Computed values

Crystal & Symmetry & Case & Functional & Remark & Result \\
\hline
La(SeO3)Cl & Pnma & - & HSE06 & - & computed band gap 6.1 eV \\
TlTeH & P-1, No. 2 & under biaxial strain of -0.8% in the (100) plane & B3LYP & doubtful & computed band gap 0.6 eV \\
Ca6ZrS8 & Fm-3m, No. 225 & - & r2SCAN & - & atomic volume 24 A^3/atom \\
Sc3AuSi3 & C2/m, No. 12 & - & r2SCAN & - & mean Sc Bader volume 11.7 Å³; mean Au Bader volume 24.3 Å³; mean Si Bader volume 22.0 Å³ \\
Y6CoZn & I4/mmm, No. 139 & - & r2SCAN & - & Co-site Vzz 0.34 ×10²¹ V/m²; ηQ(Co) 0.46; Co quadrupolar coupling magnitude 3.46 MHz; highest pure quadrupole resonance frequency of cobalt 0.726 MHz; Zn-site Vzz 0.93 ×10²¹ V/m²; ηQ(Zn) 0.69 \\
Cu3CdTi4O12 & Im-3, No. 204 & - & PBE+D3 & - & E_form -2.1 eV per atom \\
Na3BeAlSi2O8 & P2_12_12, No. 18 & - & r2SCAN & - & frequency of the strongest IR mode 947 cm-1; intensity of the strongest IR band 1555 km/mol; total integrated IR intensity 9057 km/mol; highest polar longitudinal optical phonon frequency 1121 cm-1 \\
Pd8ZnBi2 & C2/m, No. 12 & - & r2SCAN & - & atomic volume 17 A^3/atom \\
Tl5PuTe4 & C2/m, No. 12 & - & r2SCAN+rVV10 shifted to the HSE06 gap & - & computed blueshift of the absorption onset from the bandgap 0.37 eV; lowest photon energy with direct absorption coefficient α_dir ≥ 10 μm⁻¹ 1.68 eV; direct absorption coefficient at 589 nm 24 per μm; theoretical maximum power conversion efficiency of a 0.5 μm thick solar cell from direct absorption 15.9 % \\
Na2OsO4 & P-62m, No. 189 & - & r2SCAN & - & volumetric mass density 6.06 g/cm3 \\
Ca2Pd9Ga3 & C2/c, No. 15 & - & r2SCAN & - & ħω_p 3.60 eV; Fermi-surface rms average of vF 4.63 ×10⁵ m/s; λ × ρ0 19.0 ×10⁻¹⁶ Ω m²; plasma frequency along the direction where it is lowest 3.18 eV; ħω_p (max) 4.01 eV; ρ0λ along the best axis 16.2 ×10⁻¹⁶ Ω m² \\
Cu3V4S8 & Cm, No. 8 & - & r2SCAN & - & worst-axis ρ0λ 281 ×10⁻¹⁶ Ω m²; spin polarization of the current 100 % \\
Fr2AgAsCl6 & Fm-3m, No. 225 & (001) biaxial strain, ε∥ = +2.4%, ε⊥ = 0 & PBEsol & - & softest optical mode frequency at q = 0 (negative if unstable) 35.64 cm-1; average high-frequency dielectric constant 5.091; directionally averaged long-wavelength refractive index 2.256; refractive index difference ne − no 0.063 \\
MgWPd6 & P4/mmm, No. 123 & - & r2SCAN & - & G 92.0 GPa; Young's modulus E 238 GPa; ν 0.29; volumetric mass density 11.8 g/cm3; bulk modulus (K) 190 GPa; universal anisotropy index (5G_V/GR + KV/KR − 6) 0.55 \\
WHBr6 & P-1 & - & r2SCAN+U+rVV10 & - & average QTAIM charge of W 1.99 e; average QTAIM charge of H 0.29 e; average QTAIM charge of Br -0.38 e \\
ordered CuIn0.5Al0.5Te2 & I-4, No. 82 & Sn atom occupying an In lattice site & HSE06 & - & ε(+1/0) − Ev 0.82 eV; Ec − ε(+1/0) 0.73 eV; ε(0/-1) − Ev 1.15 eV; Ec − ε(0/-1) 0.40 eV \\
Sc5Sn3Si & P6_3/mcm, No. 193 & - & r2SCAN & - & density of states at the Fermi level 0.54 per eV per atom \\
YAl & Cmcm, No. 63 & - & r2SCAN & - & yttrium 4d density of states at the Fermi energy per eV per yttrium atom 0.89; aluminum 3p density of states at the Fermi energy per eV per aluminum atom 0.34 \\
La3Zn2Ge2 & Immm, No. 71 & - & r2SCAN & - & 44 component of the elastic stiffness tensor in Voigt notation 31.8 GPa; 55 component of the elastic stiffness tensor in Voigt notation 39.6 GPa; 66 component of the elastic stiffness tensor in Voigt notation 54.5 GPa \\
ZrPdZn4 & P6/mmm, No. 191 & - & r2SCAN & - & Zr-site Vzz -9.49 ×10²¹ V/m²; ηQ(Zr) 0.00; Zr quadrupolar coupling magnitude 40.4 MHz; highest pure quadrupole resonance frequency of zirconium 12.1 MHz; Pd-site Vzz -3.23 ×10²¹ V/m²; ηQ(Pd) 0.00 \\
ScPSe3S & P-1, No. 2 & S interstitial, at the chemical potential limit most favorable to the defect & r2SCAN+rVV10 with HSE06 band edges & further charges may be stable & defect formation energy of the 0 charge state for EF at the valence band edge 1.19 eV \\
Fe2Co5Pd5 & C2/m, No. 12 & - & PET-OMat-S (machine-learned potential) & - & elastic Debye temperature θD 361.0 K \\
Zr6RhBi2 & P-62m, No. 189 & (10-10) slab & r2SCAN & - & surface energy 1.4 J/m2 \\
Y10In3Sn3 & P-62m, No. 189 & (10-11) slab, Y-terminated, with Y and Sn beneath and, on the other side, In-terminated, with Y, YSn, Y, In, Y, Y and Sn beneath & r2SCAN & - & averaged surface energy E_surf 1.17 J/m2; isotropic part of the mean tensile surface stress 0.7 N/m \\
Ba6PdPtAu2 & R3 & - & r2SCAN & - & number of electrons in occupied 5d states per Au atom 9.9; Au 5d-band center vs. EF (occupied states) -4.73 eV \\
LaRuRh2Ga4 & R-3m, No. 166 & - & r2SCAN & - & bulk modulus 125 GPa \\
Fr5HBr4 & I4/m, No. 87 & - & PET-MAD-S 1.6 (machine-learned potential) & - & softest optical mode frequency at q = 0 (negative if unstable) -220.1 cm-1 \\
Sr3AlO & Pm-3m, No. 221 & - & HSE06 & - & atomic volume 28 A^3/atom \\
kiddcreekite (Cu6SnWS8) & - & Sn vacancy & r2SCAN with HSE06 band edges & - & number of unpaired electrons in the +2 charge state 0.00; number of unpaired electrons in the +1 charge state 1; number of unpaired electrons in the 0 charge state 0.00; number of unpaired electrons in the -3 charge state 1 \\
schreibersite (Fe2NiP) & - & - & r2SCAN & - & atomic volume 11 A^3/atom \\
MgIn2S4 & P-1 & - & r2SCAN+rVV10 & - & hole effective mass mh* at 8° from [010] 1.1 mₑ; hole eff. mass (8° from a) 1.5 mₑ; mh* (⊥ ab plane) 31 mₑ \\
Nb2CuP & P2_1/m, No. 11 & - & r2SCAN & - & L* 77; a* 1; color parameter b* 1; chroma in the CIE L*a*b* colour space 2 \\